Computed values

| formula | space group | method | result |
|---|---|---|---|
| Np₂RbS₈Sb | #8 | HSE | calculated smallest valence-to-conduction band separation at the same k-point 1.94 eV |
| K₂O₈V₂Zr | #147 | HSE | calculated smallest valence-to-conduction band separation at the same k-point 5.13 eV; calculated energy gap including spin-orbit interaction 5.02 eV |
| CaO₃ | #113 | HSE | calculated smallest valence-to-conduction band separation at the same k-point 4.99 eV; ρ 3.347 g/cm3; energy relative to the most stable decomposition products 237 meV/atom |
| Cm₂Cl₅ | #15 | HSE | calculated smallest valence-to-conduction band separation at the same k-point 0.53 eV |
| CNa₃NiO₇Si | #11 | r2SCAN+U | calculated smallest valence-to-conduction band separation at the same k-point 0.56 eV |
| NaLaMgH6 | P3 | HSE | calculated smallest valence-to-conduction band separation at the same k-point 4.39 eV; calculated energy gap including spin-orbit interaction 4.11 eV |
| K2SnP2 | Ibam | HSE | calculated smallest valence-to-conduction band separation at the same k-point 2.31 eV |
| C8H4ClNO2Te | P21/c | r2SCAN+rVV10 | calculated smallest valence-to-conduction band separation at the same k-point 1.00 eV; calculated energy gap including spin-orbit interaction 1.00 eV |